Simulation summary

[r²SCAN] RbCdP (P6₃/mmc, no. 194): unit cell volume = 180.7 Å³, number of formula units Z = 2, volume per atom = 30.11 Å³
[EAM (force field)] Co₂AgAl (P6̄m2, no. 187): unit cell volume (Z = 1) = 56.17 Å³
[r²SCAN+U] NaNpSn₂I₈ (P2/m, no. 10): unit cell volume = 519.0 Å³, number of atoms in the cell = 12
[PET-OMat-S (machine-learned potential)] TiCo₅ (Cm, no. 8): unit cell volume = 138.2 Å³, number of formula units Z = 2
[rSCAN] Mn₃Rh (Pm3̄m, no. 221) (remark: doubtful: a missing or small moment may come from starting with too little spin, or none): unit cell volume (Z = 1) = 45.09 Å³
[PBE] Pt₂GeSi (P2₁/m, no. 11): unit cell volume = 129.2 Å³, number of atoms in the cell = 8, volume per atom = 16.15 Å³
[r²SCAN+rVV10] KGaTe₂ (I4/mcm, no. 140): unit cell volume = 503.5 Å³, number of formula units Z = 4, volume per atom = 31.47 Å³
[r²SCAN] zinc-blende CoO (F-43m): unit cell volume (8 atoms) = 91.20 Å³
[r²SCAN+rVV10] La₂Ga₂Se (R3̄m, no. 166): unit cell volume (hexagonal axes, 15 atoms) = 384.0 Å³
[PBEsol] Cu₅Sn (P2/m, no. 10): unit cell volume = 77.83 Å³, number of atoms in the cell = 6
[PET-OMat-S (machine-learned potential)] Ag₂Au (C2/c, no. 15): unit cell volume (12 atoms) = 213.9 Å³
[r²SCAN+U] MnV₂O₆ (C2/m, no. 12): unit cell volume = 682.2 Å³, number of atoms in the cell = 36, volume per atom = 18.95 Å³
[r²SCAN] GdCu₄Tl (F4̄3m, no. 216): unit cell volume (24 atoms) = 379.7 Å³, volume per atom = 15.82 Å³
[PBEsol] VNb₂CN₂ (P3m1, no. 156): unit cell volume = 60.78 Å³, number of formula units Z = 1
[r²SCAN] Ag₂CdSiS₄ (I4̄2m, no. 121): unit cell volume = 356.0 Å³, number of formula units Z = 2
[PBEsol] CrSi2-type NbGe₂: unit cell volume (9 atoms) = 142.8 Å³
[r²SCAN] Ag₇Nb₈O₂₄ (Pm, no. 6): unit cell volume (Z = 1) = 482.8 Å³
[PBEsol] SnCdF₄ (R3̄m, no. 166): unit cell volume (hexagonal axes, 18 atoms) = 263.0 Å³, volume per atom = 14.61 Å³
[r²SCAN] Ti₄GaSi (I422, no. 97): unit cell volume (Z = 2) = 191.3 Å³, volume per atom = 15.94 Å³
[r²SCAN] AsP (P2₁3, no. 198): unit cell volume = 174.3 Å³, number of atoms in the cell = 8
[PBEsol] Ag8Sn3Ge (P1): unit cell volume = 223.1 Å³, number of formula units Z = 1
[PBEsol] hexagonal close-packed Ti: unit cell volume = 33.46 Å³, number of atoms in the cell = 2
[r²SCAN] YScIn₂N₄ (Cm, no. 8): unit cell volume = 206.2 Å³, number of formula units Z = 2
[r²SCAN] NaCa2SiN3 (C2/m): unit cell volume (28 atoms) = 373.0 Å³